When CdHg2STe2 (P3m1) is calculated with LDA, the volume of the conventional unit cell is 183.6 Å³ and the number of formula units Z is 1.
When Ag2ZnSiSe2S2 (C2) is calculated with r2SCANh, the unit cell volume (16 atoms) is 357.6 Å³ and the volume per atom is 22.35 Å³.
When WMoRuNi (Pmm2) is calculated with PET-OMat-S (machine-learned potential), the unit cell volume is 56.58 Å³ and the number of formula units Z is 1.
We ran PET-OMat-S (machine-learned potential) on Ta2NbP3 (P-3m1) and found that its volume of the conventional unit cell (Z = 1) is 97.70 Å³.
We ran PET-OMat-S (machine-learned potential) on InGaAl4N6 (P3m1) and found that its unit-cell volume (12 atoms) is 139.9 Å³.
When SrNi2Cd (R-3m) is calculated with HSE06, the volume of the conventional unit cell (hexagonal axes) is 256.9 Å³ and the number of formula units Z is 3.
We ran r2SCAN on NiCu2Si (I-4m2) and found that its unit cell volume is 89.07 Å³ and its number of formula units Z is 2.
When BaSrRuO4 (I4mm) is calculated with PBEsol, the cell volume is 197.3 Å³, the number of atoms in the cell is 14 and the volume per atom is 14.09 Å³.
We ran r2SCAN+rVV10 on C7H8CuIN2O2 (P-1) and found that its conventional cell volume (42 atoms) is 445.2 Å³.
We ran PET-OMAD-S (machine-learned potential) on AgIn8 (I4/mmm) and found that its volume of the conventional unit cell is 437.0 Å³ and its number of formula units Z is 2.
When Co3Ni2Si10 (Immm) is calculated with PBEsol, the unit cell volume is 378.1 Å³ and the number of formula units Z is 2.
When K2BrCl (P4/mmm) is calculated with PET-MAD-S 1.6 (machine-learned potential), the unit cell volume is 116.9 Å³ and the number of formula units Z is 1.
We ran r2SCAN+D3(BJ) on Ga5As2Sb3 (R3m) and found that its unit cell volume (hexagonal axes) is 780.9 Å³ and its number of formula units Z is 3.
We ran r2SCAN on ZrMoN (P4/nmm) and found that its volume of the conventional unit cell (Z = 2) is 80.76 Å³.
We ran r2SCAN+D4 on Ra2SrCaBr8 (C2/m) and found that its volume of the conventional unit cell is 865.8 Å³ and its number of formula units Z is 2.
We ran optB88-vdW on BaAgGa3 (I4mm) and found that its cell volume V (Z = 2) is 234.9 Å³.